With DFT (r2SCAN), we obtain for Sc5SeS5 [C2/m] an E_hull of 42 meV atom⁻¹, a cohesive energy (E_coh) of 5.53 eV/atom, a density of states at the Fermi level of 0.37 per eV per atom, a band-structure Sommerfeld coefficient γ_band of 9.6 mJ/(mol K²) and a theoretical density of 3.57 g/cm3.
Calculations on intermetallic RuGa [C2/m] with DFT (r2SCAN) yield an E_hull of 67 meV atom⁻¹, a cohesive energy (E_coh) of 4.83 eV/atom, a density of states at the Fermi level of 0.37 per eV per atom, a band-structure Sommerfeld coefficient γ_band of 1.72 mJ/(mol K²) and a theoretical density of 10.24 g/cm3.
Calculations on the (11-20) facet of hafnium zirconium titanium nitride (Hf2ZrTiN4) [R-3m] (film thickness 6.3 Å) with PBEsol+DMFT yield a Sommerfeld parameter γ of 12.736 mJ/(mol K²).
Calculations on intermetallic Mg2NiPd [Fm-3m] with DFT (r2SCAN) yield a wavenumber of the lowest-lying optical phonon at the Brillouin zone centre (negative if imaginary) of 133.8 1/cm, a mean linear expansion coefficient α at 300 K of 14.93 ppm/K, a mode-averaged Grüneisen parameter at T = 300 K of 1.746, a heat capacity at constant pressure (300 K) of 95.04 J/(mol K) and an entropy at 298.15 K of 122.20 J/(mol K).